Simulation summary

Compound; Method; Remark; Result
orthorhombic RuAs2(101)/cubic InP(110) junction; r2SCAN+rVV10; -; "work per unit area to separate the interface into two free surfaces 1.54 J/m²; shortest nearest-neighbour distance across the interface 2.30 angstrom; interface dipole -0.0667 eV"
cubic Pd13Te3(110)/cubic ErMg(110) junction; r2SCAN+rVV10; -; "work per unit area to separate the interface into two free surfaces 3.79 J/m²; shortest nearest-neighbour distance across the interface 2.56 angstrom; contact potential across the interface 1.15 eV"
cubic HfC(100)/monoclinic HfZrO4(001) [ferroelectric hafnia (100)] junction; r2SCAN+rVV10; this method failed a lab check: work of separation; work per unit area to separate the interface into two free surfaces 2.06 J/m²
hexagonal NbSe2(0001)/cubic Pb(111) junction; r2SCAN+rVV10; -; "work per unit area to separate the interface into two free surfaces 0.952 J/m²; shortest nearest-neighbour distance across the interface 2.96 angstrom; contact potential across the interface 2.13 eV"
orthorhombic Mo2C(010)/hexagonal AlN(10-10) junction; r2SCAN+rVV10; this method failed a lab check: work of separation; work per unit area to separate the interface into two free surfaces 3.35 J/m²
Pm-3m LaPd3(100) on Fm-3m ZrN(100); r2SCAN+rVV10; -; "work per unit area to separate the interface into two free surfaces 2.70 J/m²; shortest nearest-neighbour distance across the interface 2.27 angstrom; contact potential across the interface 2.73 eV"
hexagonal YSi2(11-20)/tetragonal Ga2Te5(100) junction; r2SCAN+rVV10; this method failed a lab check: work of separation; work per unit area to separate the interface into two free surfaces 0.55 J/m²
monoclinic PrCuS2(001)/cubic BAs(110) junction; r2SCAN+rVV10; -; "work per unit area to separate the interface into two free surfaces 0.96 J/m²; shortest nearest-neighbour distance across the interface 1.90 angstrom; interface dipole -0.15 eV"
P63/mmc ScTe(10-10) on Im-3m W(110); r2SCAN+rVV10; -; "work per unit area to separate the interface into two free surfaces 1.46 J/m²; shortest nearest-neighbour distance across the interface 2.70 angstrom; contact potential across the interface -1.38 eV"
tetragonal MgGeP2(100)/hexagonal ZnO(11-20) junction; r2SCAN+rVV10; -; "work per unit area to separate the interface into two free surfaces 1.53 J/m²; shortest nearest-neighbour distance across the interface 1.63 angstrom; interface dipole 0.227 eV"
tetragonal XeF2(110)/hexagonal WSe2(0001) junction; r2SCAN+rVV10; -; "work per unit area to separate the interface into two free surfaces 0.232 J/m²; shortest nearest-neighbour distance across the interface 3.59 angstrom; interface dipole -0.180 eV"
hexagonal Cr2AlC(0001)/orthorhombic CaNb2O6(100) junction; r2SCAN+rVV10; this method failed a lab check: work of separation; work per unit area to separate the interface into two free surfaces 0.41 J/m²
Fm-3m CaF2(110) on P-4m2 HgCdTe2(112) [zincblende (110)], fit 2; r2SCAN+rVV10; -; "work per unit area to separate the interface into two free surfaces 0.228 J/m²; shortest nearest-neighbour distance across the interface 2.17 angstrom; interface dipole -1.82 eV"
Pb(001) on LaPO4(010) (monazite structure); r2SCAN+rVV10; this method failed a lab check: a work of adhesion's change between two substrates; "reversible work per unit area to separate the interface into two free surfaces 0.34 J/m²; min(W_sep, 2γ_metal) 0.34 J/m²; contact angle (CA) 106 °"
I4/m Ti5Te4(110) on I4/m Nb5Te4(110); r2SCAN+rVV10; -; "work per unit area to separate the interface into two free surfaces 0.773 J/m²; shortest nearest-neighbour distance across the interface 2.74 angstrom; contact potential across the interface -0.0880 eV"
cubic Al(100)/orthorhombic Zn2SnO4(001) [spinel (100)] junction; r2SCAN+rVV10; this method failed a lab check: work of separation; work per unit area to separate the interface into two free surfaces 2.39 J/m²
P63/mcm Y5Ge3(10-10) on Fm-3m TaN(100); r2SCAN+rVV10; -; "work per unit area to separate the interface into two free surfaces 2.24 J/m²; shortest nearest-neighbour distance across the interface 2.31 angstrom; contact potential across the interface 0.0986 eV"
tetragonal TiAl(101)/monoclinic SnNb2O6(100) junction; r2SCAN+rVV10; this method failed a lab check: work of separation; work per unit area to separate the interface into two free surfaces 1.02 J/m²
orthorhombic MoP2(010)/hexagonal Ru(10-11) junction, fit 2; r2SCAN+rVV10; -; "work per unit area to separate the interface into two free surfaces 3.72 J/m²; shortest nearest-neighbour distance across the interface 2.18 angstrom; contact potential across the interface -0.110 eV"
P63/mcm Hf5Al3N(10-10) on P213 ZrOS(110); r2SCAN+rVV10; this method failed a lab check: work of separation; work per unit area to separate the interface into two free surfaces 1.92 J/m²
cubic HfN(100)/trigonal Ta2C(0001) junction; r2SCAN+rVV10; -; "work per unit area to separate the interface into two free surfaces 3.14 J/m²; shortest nearest-neighbour distance across the interface 2.80 angstrom; contact potential across the interface -2.86 eV"
I4/mmm Nd2O2Te(103) on Fm-3m PbS(100); r2SCAN+rVV10; -; "work per unit area to separate the interface into two free surfaces 0.893 J/m²; shortest nearest-neighbour distance across the interface 2.45 angstrom; interface dipole -0.250 eV"
cubic Nb(110)/orthorhombic WTe2(001) junction; r2SCAN+rVV10; -; "work per unit area to separate the interface into two free surfaces 1.56 J/m²; shortest nearest-neighbour distance across the interface 2.76 angstrom; contact potential across the interface 0.107 eV"
Pm-3m NbIr3(100) on Im-3m Nb(110); r2SCAN+rVV10; -; "work per unit area to separate the interface into two free surfaces 6.32 J/m²; shortest nearest-neighbour distance across the interface 2.65 angstrom; contact potential across the interface 0.35 eV"